Calculated properties

When hydrogen in an interstitial position in In₃AsSe₆ in P-1, no. 2 is calculated with HSE06, the trap level E_t − E_v (+/-) is 1.26 eV and the trap depth E_c − E_t (+/-) is 0.16 eV.
When fluorine in an interstitial position next to magnesium substituting for hafnium in m-hafnia is calculated with r2SCAN (remark: Mg_Hf–F_i(-1) can rearrange into a lower defect; Mg_Hf–F_i can rearrange into a lower defect), the trap level E_t − E_v (-/3-) is 1.31 eV.
When tin substituting for antimony in Ba₂AgSb in Fm-3m, no. 225 is calculated with r2SCAN+rVV10 with HSE06 band edges, the trap level E_t − E_v (0/-) is 0.00 eV and the trap depth E_c − E_t (0/-) is 0.47 eV.
We ran HSE06 on zirconium substituting for antimony in tellurantimony (antimony(III) telluride) and found that its trap level E_t − E_v (+/0) is 0.45 eV and its trap depth E_c − E_t (+/0) is 0.00 eV.
When nitrogen substituting for oxygen in zirconium dioxide in Pca2₁, no. 29 (Wyck. 4a, frac. coords. 0.13 0.43 0.36) is calculated with r2SCAN with HSE06 band edges (remark: further charges may be stable), the trap level E_t − E_v (3+/2+) is 1.52 eV, the trap depth E_c − E_t (3+/2+) is 3.98 eV, the trap level E_t − E_v (2+/0) is 1.73 eV, the trap depth E_c − E_t (2+/0) is 3.77 eV, the trap level E_t − E_v (0/-) is 2.21 eV and the trap depth E_c − E_t (0/-) is 3.29 eV.
When substitutional tin next to substitutional arsenic in cubic diamond (carbon) is calculated with HSE06 (remark: As_C–Sn_C(+1) may not be converged; As_C–Sn_C(0) may not be converged), the trap level E_t − E_v (+/0) is 4.53 eV and the trap depth E_c − E_t (+/0) is 0.77 eV.
We ran r2SCAN+rVV10 with HSE06 band edges on a tellurium-on-zinc antisite defect in Zn₂TeSe in Cm, no. 8 (Wyck. 2a, frac. coords. 0.24 0 0.75) and found that its trap level E_t − E_v (2+/+) is 0.14 eV, its trap depth E_c − E_t (2+/+) is 1.97 eV, its trap level E_t − E_v (+/0) is 0.72 eV, its trap depth E_c − E_t (+/0) is 1.38 eV, its trap level E_t − E_v (0/-) is 1.42 eV and its trap depth E_c − E_t (0/-) is 0.68 eV.
We ran DD-RSH-CAM on a fluorine monovacancy in Sn₅(BF₄)F₉ in P2₁/c, no. 14 (Wyck. 4e, frac. coords [0.12, 0.02, 0.5]) (remark: further charges may be stable) and found that its trap level E_t − E_v (+/0) is 4.02 eV, its trap depth E_c − E_t (+/0) is 2.46 eV, its trap level E_t − E_v (0/-) is 4.21 eV and its trap depth E_c − E_t (0/-) is 2.27 eV.
When N on O's site in scheelite-type CaMoO4 in I41/a is calculated with r2SCAN with HSE06 band edges (remark: further charges may be stable), the trap level E_t − E_v (3+/+) is 1.49 eV, the trap depth E_c − E_t (3+/+) is 3.40 eV, the trap level E_t − E_v (0/-) is 2.27 eV and the trap depth E_c − E_t (0/-) is 2.62 eV.
We ran r2SCAN with HSE06 band edges on hafnium substituting for praseodymium in Pr₂(HPO₃)₃·H₂O in P2₁/c, no. 14 (Wyck. 4e, frac. coords [0.09, 0.21, 0.46]) (remark: 4f levels left out) and found that its trap level E_t − E_v (+/-) is 5.12 eV, its trap depth E_c − E_t (+/-) is 2.30 eV, its trap level E_t − E_v (-/3-) is 6.21 eV and its trap depth E_c − E_t (-/3-) is 1.22 eV.
When Ca on In's site in Ca3InP3 in Pnma is calculated with r2SCAN with HSE06 band edges (remark: further charges may be stable), the trap level E_t − E_v (0/-) is 0.08 eV and the trap depth E_c − E_t (0/-) is 1.59 eV.
When S on Cd's site in Cd4Te3S in Pmm2 (site 1a at 0 0 0) is calculated with r2SCAN+rVV10 with HSE06 band edges (remark: further charges may be stable), the trap level E_t − E_v (+/0) is 0.19 eV, the trap depth E_c − E_t (+/0) is 1.16 eV, the trap level E_t − E_v (0/2-) is 1.06 eV and the trap depth E_c − E_t (0/2-) is 0.29 eV.